Calculated properties

Calculations on monoclinic PbCo2(HPO3)3 [#8] with r²SCAN+U yield a magnetic moment of 0.00 μB per formula unit.